First-principles data

Rb2K2BeAs2 (R-3m) by r²SCAN+rVV10 => calculated band-gap energy 1.11 eV
KCd(CO3)F (P-6c2) by DFT (r2SCAN) => r2SCAN electronic dielectric constant 2.54
V4Mo3Pd (P4/mmm) by DFT (r2SCAN) => closest V–Mo contact distance 2.62 Å, closest V–Pd contact distance 2.67 Å
Mn6ZnGaSn4 (P6/mmm) by BLYP+SOC => net magnetic moment μ 1.12 μB/atom
NaErO2 (C2/c), interstitial H by hybrid DFT (HSE06) (remark: 4f levels left out) => (+1/-1) transition level above the valence band 4.12 eV, (+1/-1) transition level below the conduction band 1.75 eV
Mg2ZnBi2 (P3m1) by DFT (PBEsol) => lowest zone-center optical phonon frequency (negative if imaginary) 43.63 cm^-1
diamond (carbon), point defect B_C by hybrid DFT (HSE06) => total magnetic moment in charge state -1 0 Bohr magnetons
MgMo2O4 (Fd-3m) by r²SCAN+U => phonon free energy at 50 K 69 meV/atom, phonon free energy at 100 K 68 meV/atom, phonon free energy at 200 K 60 meV/atom, phonon free energy at 298 K 46 meV/atom, phonon free energy at 600 K -33 meV/atom, phonon free energy at 1000 K -194 meV/atom